Simulation summary

## Cs4CaNi3F12 (R-3m)
PBE+U results
magnetic moment: 6.0 μB per formula unit

## ThUC2 (R-3m)
r²SCAN results
remark: the magnetic order is undecided
magnetic moment: 0.00 μB/formula unit

## BaPdF4 (I4/mcm)
r²SCAN+rVV10 results
magnetic moment: 0.00 μB/formula unit

## AgCuHgSnTe4 (I-4)
HSE06 results
total spin moment per formula unit: 0.00 μB

## Zn2GeSe4 (I-4)
r²SCAN+rVV10 results
magnetic moment: 0.00 μB per formula unit

## CeSn (Pm-3m)
HSE06 results
remark: another spin order may be lower
magnetic moment: 1.24 μB/formula unit

## RuFe (Pm-3m)
LAK results
remark: other calculations of this phase find no net moment
net moment per formula unit: 4.00 μB

## CrGe3S8F48 (C2/m)
r²SCAN+rVV10 results
remark: the magnetic order is undecided
net magnetic moment: 2.00 μB per formula unit